formula & space group & method & B_0 [GPa] \\
\hline
V5Li3O10 & P1, No. 1 & r2SCAN+U & 98 \\